First-principles data

Ta vacancy in La2Ta3O8S2 (Pnnm) (site 4e at 0 0 0.29, in the growth that favours it most) was studied in r2SCAN with HSE06 band edges (remark: Its formation energy is below zero at every Fermi level, so either the crystal takes up this defect in bulk, or a competing phase that would limit it isn't listed), where its formation energy with Fermi level at valence band top (charge +1) equals -0.80 eV, its formation energy with Fermi level at valence band top (charge 0) equals -0.15 eV, its formation energy with Fermi level at valence band top (charge -2) equals 1.44 eV and its formation energy with Fermi level at valence band top (charge -3) equals 2.63 eV.
Within r²SCAN, tetragonal HfRh2Si2 (I4/mmm, No. 139) is found to have an interband ε2 (3 eV) of 11 and an interband ε2 (5 eV) of 8.1.
Within r2SCAN+rVV10, a-Te53Ge39Sn8 (remark: a learned potential made the glass) is found to have a harmonic heat capacity (100 K) of 0.189 J/(g K), a harmonic heat capacity (150 K) of 0.212 J/(g K), a harmonic heat capacity (200 K) of 0.222 J/(g K), a harmonic heat capacity (250 K) of 0.227 J/(g K), a harmonic heat capacity (300 K) of 0.230 J/(g K) and a harmonic heat capacity (400 K) of 0.233 J/(g K).
Within r²SCAN, TiZn2Sn (P4/mmm) is found to have an elastic constant (C11) of 197 GPa, an elastic constant (C12) of 71.3 GPa, an elastic constant (C13) of 58.3 GPa, an elastic constant (C33) of 188 GPa, an elastic constant (C44) of 65.4 GPa and an elastic constant (C66) of 59.9 GPa.
Within r²SCAN, cubic Ni6PtSb (Fm-3m, No. 225) is found to have a bulk modulus of 196 GPa.
tetragonal BaZnIn2Al (I-4m2, No. 119) was studied in r²SCAN, where its reflectance (450 nm) equals 59 %, its reflectance (550 nm) equals 58 %, its reflectance (633 nm) equals 59 % and its reflectance (650 nm) equals 59 %.
rhombohedral Ag3CrF6 (R-3c, No. 167) was studied in r2SCAN+U, where its shear modulus equals 6.9 GPa, its Young's modulus equals 19.5 GPa, its Poisson ratio equals 0.42, its density equals 5.60 g/cm³, its hydrostatic bulk modulus equals 32.3 GPa and its universal anisotropy index equals 3.1.
Vanadium incorporated on the silicon sublattice in 4H-silicon carbide (P6_3mc, No. 186) (Wyckoff position 2a (0, 0, 0)) was studied in DD-RSH-CAM, where its relaxation energy (hole capture at charge -1) equals 0.39 eV, its mean phonon energy (hole capture at charge -1) equals 92 meV and its lower bound on the Huang Rhys factor (hole capture at charge -1) equals 4.2.
Within a thermal average over PBEsol's bands (fitted to HSE06's, with spin-orbit coupling), trigonal ZrGe2O6 (P-31m, No. 162) (carriers: electrons) is found to have an electrons' conductivity mass on HSE06's bands of 1.014 mₑ.
Hf3Ti3CoTe2 (P-62m) was studied in r²SCAN, where its resistivity times mean free path along worst axis equals 87.6 ×10⁻¹⁶ Ω m².
Within r²SCAN, CuGa2Te4 (Fmm2) is found to have a density of states within about 0.4 eV of the Fermi level of 0.441 states/eV per atom.
tetragonal CaAgO2 (P4/mmm, No. 123) (in the SrAgO2 lattice) was studied in PBEsol, where its mean distance to the nearest neighbour equals 2.230 Å and its mean distance from the Ca site to its 8 nearest neighbours equals 2.671 Å.
Within r²SCAN, monoclinic TiIr2 (C2/m, No. 12) (remark: metallic, and in good metals electrons carry most of the heat) is found to have a bulk over shear modulus of 1.83, a longitudinal sound speed of 5.50 km/s, a transverse sound speed of 3.09 km/s, a mean sound speed of 3.44 km/s, a Debye temperature of 420 K and a minimum lattice thermal conductivity of 1.1 W/(m K).
Within r²SCAN, monoclinic Ca2YTaO6 (Pc, No. 7) is found to have an elastic constant (C44) of 69.3 GPa, an elastic constant (C55) of 73.7 GPa, an elastic constant (C66) of 62.5 GPa, an elastic constant (C15) of -4.4 GPa, an elastic constant (C25) of -13.9 GPa and an elastic constant (C35) of 14.8 GPa.
Within HSE06, orthorhombic Cd4Te3Se (Pmm2, No. 25) is found to have a theoretical least direct gap of 1.39 eV and a theoretical band gap with spin-orbit coupling of 1.15 eV.
Within PBEsol, tetragonal BaTi2HfO6 (P4/mmm, No. 123) is found to have a formation energy of -2.86 eV per atom.
SnGeOF2 (C2/m) (at 300 K) was studied in r2SCAN+rVV10, where its frequency below which heat is carried (50%) equals 34 cm-1 and its frequency below which heat is carried (90%) equals 359 cm-1.
Within r2SCAN+U+rVV10, Na2CaMnBr6 (R3) is found to have a volume of 28.5 Å³ per atom.
GaB2N2P (I-4m2) (-1.2% biaxial strain in the (001) plane) was studied in PET-OMat-S (machine-learned potential), where its lowest optical phonon at the zone centre (negative if imaginary) equals 214.2 cm⁻¹, its mean lattice thermal conductivity at 300 K equals 46.69 W/(m K), its lattice thermal conductivity across the c axis at 300 K equals 54.60 W/(m K), its lattice thermal conductivity along the c axis at 300 K equals 30.88 W/(m K) and its mean lattice thermal conductivity at 300 K with a single isotope of each element equals 49.21 W/(m K).
monoclinic LaCoAg (C2/m, No. 12) was studied in r²SCAN, where its volume equals 21.8 Å³ per atom.
Within r²SCAN, monoclinic Rb2CmTe3O12 (C2/m, No. 12) is found to have an energy above hull of 0.0 meV/atom, a cohesive energy of 4.16 eV/atom, a density of 5.72 g/cm³, a net moment of 0.00 μB per formula unit and a formation energy with spin-orbit coupling of -1.592 eV/atom.
Experimentally, unstrained SiTe (amorphous) has an optical gap of 1.24 eV (mobility edge to mobility edge transition, pump-probe reflectivity). Within HSE06, orthorhombic silicon monotelluride (SiTe) (Cmc2_1, No. 36) (uniaxial strain ∥ [001]: -0.75%) is found to have a theoretical band gap of 0.87 eV.
Within r2SCAN+rVV10, tetragonal AgMg2InTe4 (I-42m, No. 121) is found to have a lattice thermal conductivity along a at 300 K by the Boltzmann equation in r2SCAN of 2.53 W/(m K), a lattice thermal conductivity along b at 300 K by the Boltzmann equation in r2SCAN of 2.53 W/(m K), a lattice thermal conductivity along c at 300 K by the Boltzmann equation in r2SCAN of 2.37 W/(m K), a free path beyond which half of the heat is carried at 300 K by the Boltzmann equation in r2SCAN of 74.9 nm, a mean lattice thermal conductivity with one isotope of each element at 300 K by the Boltzmann equation in r2SCAN of 2.50 W/(m K) and a share of the heat-carrying phonons' scattering that is by four-phonon collisions at 300 K by the Boltzmann equation in r2SCAN of 29.2 %.
Within PBEsol+D3, trigonal CsLiGeF6 (P312, No. 149) is found to have an elastic constant C33 of 59.75 GPa, an elastic constant C44 of 15.54 GPa, a Poisson's ratio (Hill average) of 0.331, a longitudinal speed of sound in a polycrystal of 3.698 km/s, a transverse speed of sound in a polycrystal of 1.860 km/s and an elastic Debye temperature of 246.1 K.